DFT results

[r²SCAN+U+rVV10] SrMnCl5 (space group C2/c): electron mass (at 5° from [10−1]) = 13 m_e, electron mass (along b) = 21 m_e
[AK13] BaMg₂O₇Si₂ (space group C2/c, monoclinic) (remark: doubtful): hole mass (harmonic mean over directions) = 7.190 m_e
[DFT-HSE06] triarsenic acid (space group P1̄, triclinic): calculated least direct gap = 5.57 eV, calculated band gap with spin-orbit coupling = 5.54 eV
[r²SCAN+rVV10] La₅SSb₄ (space group Immm, orthorhombic): energy of formation = -1.68 eV per atom
[r²SCAN shifted to the HSE06 gap] Ba₈O₂₄Ti₇Zr (space group I4mm, tetragonal): onset of direct absorption at 1 per μm = 3.78 eV, calculated onset above band gap = 0.43 eV, onset of direct absorption at 10 per μm = 4.32 eV, direct absorption at 589 nm = 0.00 per μm, efficiency of an ideal solar cell 0.5 μm thick by direct absorption = 0.3 %
[r²SCAN+rVV10] Ba3GeCl2 (space group Immm): mean Bader charge (Ba) = 1.30 e, mean Bader charge (Ge) = -2.09 e, mean Bader charge (Cl) = -0.91 e
[r²SCAN with independent particles and HSE06's gap, where absorption reaches 1 per μm] As₂Ba₂CaF₄Mg₂ (space group I4/mmm, tetragonal), gap: HSE06, wavelength: 193, thickness: 500 (remark: 0.83 eV above the gap): photon energy at which absorption reaches 1 per μm = 3.02 eV
[r²SCAN+U] La₇Mo₇O₃₀ (space group R3̄, rhombohedral), 600 K: lattice thermal conductivity within one 100 nm grain (a) = 1.2 W/(m K), lattice thermal conductivity within one 100 nm grain (b) = 1.2 W/(m K), lattice thermal conductivity within one 100 nm grain (c) = 1.5 W/(m K)
[DFT-r2SCAN] iron-cobalt-boron amorphous alloy (79 at.% Fe, 8 at.% Co and 13 at.% B) (remark: a learned potential made the glass): density = 7.523 g/cm³, mean coordination = 12.365, mean bond length = 2.511 Å, formation energy = 0.064 eV/atom
[r²SCAN+SOC] Au₅Cu₂(110) surface (space group C2/c, monoclinic), 8.9 Å thin film (remark: doubtful): density of states within about 0.2 eV of the Fermi level = 0.267 states/eV per atom
[DFT-PBEsol] Ag₂Pt₃Ti (space group Cmmm, orthorhombic) (remark: without LO-TO splitting): top optical phonon = 234 cm⁻¹
[r²SCAN+rVV10] BeTe₂Zn (space group Pmn2₁, orthorhombic): highest phonon frequency = 487 cm-1, highest longitudinal phonon frequency at gamma = 487 cm-1, mean phonon frequency = 202 cm-1, Debye temperature of the mean phonon frequency = 387 K, widest phonon gap = 182 cm-1, zero point energy = 37.5 meV/atom